DFT results

GGA-PBEsol run on Al1 Co2 Mn1 (Fm-3m, no. 225), (110) surface, 4.0 Å thin film (remark: doubtful) finished: spin polarization near the Fermi level = 24.50 %
r²SCAN run on Co4 Ga1 Sc5 (P4/mmm, no. 123), (101) surface, 9.2 Å thin film (remark: doubtful) finished: spin polarization near the Fermi level = 34.50 %
HSE run on Ru3RhCo6 (P3m1), +1.5% uniaxial strain along [1-100] finished: spin polarization near the Fermi level = -14.12 %, maximum local spin moment = 2.249 Bohr magnetons
r2SCAN+rVV10 run on Fe1 Pd9 Zr2 (P4/mmm, no. 123), C_{i}^0, 24-atom host supercell finished: spin polarization near the Fermi level = -43.91 %, net μ_spin per cell = 7.346 Bohr magnetons